DFT results

Pt2ZrIn [Fm-3m]
functional: r2SCAN
colour CIELAB (L*): 67
colour CIELAB (a*): 2
colour CIELAB (b*): 2
colour CIELAB (C*): 3

V7W6 [R-3m]
functional: r2SCAN
colour CIELAB (L*): 81
colour CIELAB (a*): -1
colour CIELAB (b*): 0.00
colour CIELAB (C*): 1

Ir12SrB6 [R-3m]
functional: r2SCAN
colour CIELAB (L*): 79
colour CIELAB (a*): 1
colour CIELAB (b*): 0.00
colour CIELAB (C*): 1

Mn4MoW [F-43m]
functional: r2SCAN
colour CIELAB (L*): 81
colour CIELAB (a*): 0.00
colour CIELAB (b*): 1
colour CIELAB (C*): 1

TlNi2Y [Pmma]
functional: r2SCAN
colour CIELAB (L*): 79
colour CIELAB (a*): 1
colour CIELAB (b*): 2
colour CIELAB (C*): 2

Ca2Zn6Ga [P-3m1]
functional: r2SCAN
colour CIELAB (L*): 87
colour CIELAB (a*): 3
colour CIELAB (b*): 4
colour CIELAB (C*): 5

Cu2PtGa [P21/m]
functional: r2SCAN
colour CIELAB (L*): 81
colour CIELAB (a*): 0.00
colour CIELAB (b*): 7
colour CIELAB (C*): 7

V4WCr3 [Pmmm]
functional: r2SCAN
colour CIELAB (L*): 79
colour CIELAB (a*): 0.00
colour CIELAB (b*): -2
colour CIELAB (C*): 2

Zn5Mg6 [C2/m]
functional: r2SCAN
colour CIELAB (L*): 92
colour CIELAB (a*): 0.00
colour CIELAB (b*): 1
colour CIELAB (C*): 1

Zn3Mg3Sc2 [R3m]
functional: r2SCAN
colour CIELAB (L*): 77
colour CIELAB (a*): 1
colour CIELAB (b*): 2
colour CIELAB (C*): 2

Ga9Ir2Mg3 [Immm]
functional: r2SCAN
colour CIELAB (L*): 81
colour CIELAB (a*): 1
colour CIELAB (b*): 0.00
colour CIELAB (C*): 1

LaYBiTe [R3m]
functional: r2SCAN+rVV10
colour CIELAB (L*): 64
colour CIELAB (a*): -3
colour CIELAB (b*): -4
colour CIELAB (C*): 5

Co2TaB2 [P2_1/m]
functional: r2SCAN
colour CIELAB (L*): 79
colour CIELAB (a*): 1
colour CIELAB (b*): 4
colour CIELAB (C*): 4

Au4Ag4Pd [I4/mmm]
functional: r2SCAN
colour CIELAB (L*): 85
colour CIELAB (a*): -2
colour CIELAB (b*): 14
colour CIELAB (C*): 14

Heusler LaAu2In [Fm-3m]
functional: r2SCAN
colour CIELAB (L*): 83
colour CIELAB (a*): 3
colour CIELAB (b*): 31
colour CIELAB (C*): 31

Sn3ZnRh4Sr2 [P-4m2]
functional: r2SCAN
colour CIELAB (L*): 79
colour CIELAB (a*): 1
colour CIELAB (b*): 2
colour CIELAB (C*): 2

PdLaSb [P6_3/mmc]
functional: r2SCAN+rVV10
colour CIELAB (L*): 72
colour CIELAB (a*): 8
colour CIELAB (b*): 1
colour CIELAB (C*): 8

Zn3Ir2La2 [C2/m]
functional: r2SCAN
colour CIELAB (L*): 76
colour CIELAB (a*): 1
colour CIELAB (b*): 3
colour CIELAB (C*): 3

Ga2PdMgCa [Imm2]
functional: r2SCAN
colour CIELAB (L*): 82
colour CIELAB (a*): -1
colour CIELAB (b*): 4
colour CIELAB (C*): 4

TaNbP2 [Imm2]
functional: r2SCAN
colour CIELAB (L*): 75
colour CIELAB (a*): -1
colour CIELAB (b*): 4
colour CIELAB (C*): 4

NbTi2Ge6 [C222]
functional: r2SCAN
colour CIELAB (L*): 79
colour CIELAB (a*): 0.00
colour CIELAB (b*): 0.00
colour CIELAB (C*): 0.00

Rh2PuSi2 [I4/mmm]
functional: r2SCAN
colour CIELAB (L*): 77
colour CIELAB (a*): 1
colour CIELAB (b*): 8
colour CIELAB (C*): 8

LaCa2Si6 [P6/mmm]
functional: r2SCAN
colour CIELAB (L*): 81
colour CIELAB (a*): 6
colour CIELAB (b*): 17
colour CIELAB (C*): 18

SnAg6Ca2 [C2/m]
functional: r2SCAN
colour CIELAB (L*): 87
colour CIELAB (a*): -1
colour CIELAB (b*): 5
colour CIELAB (C*): 5